When Rb2KTcO4 [I-4] is calculated with r2SCAN meta-GGA, the cell volume (Z = 2) is 321.6 Å³.